compound; functional; adhesion energy [meV/Å²]; separation between the two sheets [Å]; potential step due to the interface dipole [eV]
PtSeTe on WTeSe; r²SCAN+rVV10; 15.92; 3.708; -0.053